Simulation summary

Task: estimate the HSE result for BaHgAsH [P4/nmm] (remark: doubtful: it relaxed to a cell whose proportions differ from the given one's by over 8%).
Answer: volume of the conventional unit cell (8 atoms) 184.7 Å³

Q: What does GGA-PBEsol give for Al<sub>3</sub>BN<sub>2</sub>P<sub>2</sub> [Cm]?
A: The volume of the conventional unit cell is 208.8 Å³ and the number of formula units Z is 2.

Task: estimate the r2SCAN+U+rVV10 result for Ruddlesden–Popper Sr<sub>3</sub>Co<sub>2</sub>O<sub>5</sub>Cl<sub>2</sub>.
Answer: volume of the conventional unit cell 357.1 Å³ and number of atoms in the cell 24

Q: What does r²SCAN give for Ru2Be17 [P-6m2]?
A: The volume of the conventional unit cell is 163.2 Å³ and the number of formula units Z is 1.

Q: What does r2SCAN+rVV10 give for PbTaO<sub>4</sub> [P2/c]?
A: The volume of the conventional unit cell (Z = 4) is 320.4 Å³ and the volume per atom is 13.35 Å³.

Task: estimate the r²SCAN result for YNi4Sn6 [I-42m].
Answer: volume of the conventional unit cell (Z = 2) 426.8 Å³

Task: estimate the PET-MAD-S 1.6 (machine-learned potential) result for InAlAsBi [Pmm2].
Answer: volume of the conventional unit cell (Z = 1) 120.1 Å³ and volume per atom 30.03 Å³

Q: What does GGA-PBEsol give for Ag5Cl3IBr [Imm2]?
A: The volume of the conventional unit cell (20 atoms) is 441.1 Å³.

Q: What does r²SCAN give for SrCuScTe<sub>3</sub> [Cmcm]?
A: The volume of the conventional unit cell (24 atoms) is 673.4 Å³ and the volume per atom is 28.06 Å³.

Q: What does GGA-PBEsol give for La2PtAs2 [P63/mmc]?
A: The volume of the conventional unit cell is 245.8 Å³ and the number of atoms in the cell is 10.

Q: What does r2SCAN+D4 give for 1T-ZrTe2 [P-3m1]?
A: The volume of the conventional unit cell (3 atoms) is 94.62 Å³.

Task: estimate the r²SCAN result for BaCaIrH<sub>5</sub> [C2/m].
Answer: volume of the conventional unit cell (32 atoms) 448.3 Å³

Q: What does GGA-PBE give for vacancy-ordered double perovskite cesium hexachloropalladate(IV)?
A: The volume of the conventional unit cell is 1180 Å³ and the number of formula units Z is 4.

Q: What does GGA-PBE give for α-manganese sulfate?
A: The volume of the conventional unit cell (Z = 4) is 301.5 Å³ and the volume per atom is 12.56 Å³.

Q: What does GGA-PBEsol give for MgO [Fm-3m]?
A: The volume of the conventional unit cell (8 atoms) is 74.60 Å³.

Task: estimate the r²SCAN result for Ta<sub>5</sub>Ru<sub>3</sub> [Cmmm].
Answer: volume of the conventional unit cell 258.2 Å³ and number of atoms in the cell 16

Task: estimate the r²SCAN result for LaPr3Co8P8 [P4/mmm].
Answer: volume of the conventional unit cell 310.8 Å³ and number of formula units Z 1

Q: What does optPBE-vdW give for ScPdCu<sub>3</sub>Ni [R3m]?
A: The volume of the conventional unit cell (hexagonal axes) is 247.9 Å³, the number of formula units Z is 3 and the volume per atom is 13.77 Å³.

Q: What does r2SCAN+rVV10 give for AgReS<sub>4</sub> [I222]?
A: The volume of the conventional unit cell (12 atoms) is 293.4 Å³.

Q: What does r2SCAN+rVV10 give for LiLuTe<sub>2</sub> [P-3m1]?
A: The volume of the conventional unit cell is 109.7 Å³ and the number of formula units Z is 1.

Q: What does HSE give for NbV<sub>3</sub>O<sub>10</sub> [P1]?
A: The volume of the conventional unit cell is 264.8 Å³, the number of atoms in the cell is 14 and the volume per atom is 18.92 Å³.

Task: estimate the GGA-PBE result for ErCrB<sub>4</sub> [Cmmm].
Answer: volume of the conventional unit cell (Z = 4) 230.6 Å³

Task: estimate the PET-OMat-S (machine-learned potential) result for Sr2P [Pnnm].
Answer: volume of the conventional unit cell (Z = 2) 230.4 Å³

Task: estimate the PBE+D3 result for Be<sub>3</sub>ZnS<sub>3</sub>Se [R3m].
Answer: volume of the conventional unit cell (hexagonal axes, Z = 3) 389.3 Å³